Calculated properties

* As4 Nb3 Ta1 [C2]: GGA-PBEsol unit cell volume 273.9 Å³, number of formula units Z 2
* F1 Rb3 Te1 [Pm-3m]: DFT-LDA unit cell volume 154.8 Å³, number of atoms in the cell 5
* BaCuSbSe3 [P21/m]: MACE-MPA-0 (machine-learned potential) unit cell volume 339.3 Å³, number of formula units Z 2
* half-Heusler TiNiSn [F-43m]: r2SCAN+D3 unit cell volume (12 atoms) 202.7 Å³
* As2 O8 Os1 Ta1 [I-4]: SevenNet-0 (machine-learned potential) unit cell volume 287.3 Å³, number of atoms in the cell 24
* Rh3 Ru7 [P-6m2]: GGA-PBEsol unit cell volume 134.0 Å³, number of formula units Z 1
* hexagonal InN: SCAN unit cell volume (4 atoms) 62.26 Å³, volume per atom 15.56 Å³
* LaYAl2O6 [I-42m]: GGA-PBEsol unit cell volume 208.4 Å³, number of atoms in the cell 20
* Cd1 Pb1 S1 Te1 [R3m]: r²SCAN unit cell volume (hexagonal axes, Z = 3) 326.6 Å³
* K1 Mn1 Te3 Tm1 [Cmcm]: r2SCAN+rVV10 unit cell volume 772.3 Å³, number of formula units Z 4
* ZrTe [P-6m2]: GGA-PBEsol unit cell volume (Z = 1) 46.59 Å³, volume per atom 23.30 Å³
* zinc-blende AlP [F-43m]: GGA-PBE unit cell volume (Z = 4) 167.1 Å³
* P [Pa-3]: r2SCAN+D3(BJ) unit cell volume (8 atoms) 279.9 Å³
* hR24-WB3: r2SCAN+rVV10 unit cell volume (hexagonal axes) 218.4 Å³, number of formula units Z 6
* Au1 Mo1 Pt1 Ta1 [Pmmm]: GGA-PBEsol unit cell volume 63.33 Å³, number of formula units Z 1
* SrIrGeSb2 [I4mm]: r²SCAN unit cell volume 240.1 Å³, number of formula units Z 2
* Al3 Ga1 P1 Sb3 [Pm]: PET-OMat-S (machine-learned potential) unit cell volume 444.9 Å³, number of formula units Z 2
* Al1 Cl3 [R-3c]: r²SCAN unit cell volume (hexagonal axes, 24 atoms) 486.1 Å³
* CaCO3 [P321]: r²SCAN unit cell volume (Z = 3) 184.9 Å³
* VSn3O8 [Immm]: CHGNet 0.3.0 (machine-learned potential) unit cell volume (Z = 2) 288.1 Å³
* In1 N4 Sc2 Y1 [R3m]: GGA-PBEsol unit cell volume (hexagonal axes, 24 atoms) 294.5 Å³
* NiAs-type VS [P63/mmc]: GGA-PBEsol unit cell volume (4 atoms) 51.02 Å³
* B2 Fe1 Hf1 O6 [P-1]: r2SCAN+U unit cell volume (10 atoms) 100.7 Å³
* ordered Sn2Se1.5S1.5 [P2/m]: BEEF-vdW unit cell volume (10 atoms) 271.9 Å³
* Au2 Cu2 O3 [I4_1/amd]: MACE-MPA-0 (machine-learned potential) unit cell volume 380.6 Å³, number of atoms in the cell 28, volume per atom 13.59 Å³
* Ge1 S2 [I2_12_12_1]: r2SCAN+rVV10 unit cell volume 1617 Å³, number of formula units Z 24
* B2 Eu1 N1 Rh2 [I4/mmm]: r²SCAN unit cell volume 147.7 Å³, number of formula units Z 2
* Li4 N6 Sn2 Sr3 [C2/m]: GGA-PBEsol unit cell volume 429.3 Å³, number of atoms in the cell 30
* Ge2 Si9 Sn3 [R3m]: GGA-PBE unit cell volume (hexagonal axes, Z = 3) 997.0 Å³
* MgYCu2 [Fm-3m]: PET-OMat-S (machine-learned potential) unit cell volume (Z = 4) 293.0 Å³
* ordered Mg1.5Zn0.5SiS4 [R-3m]: GGA-PBEsol unit cell volume (hexagonal axes) 768.7 Å³, number of atoms in the cell 42
* SnGeSe4 [P-421m]: GGA-PBE unit cell volume (12 atoms) 326.4 Å³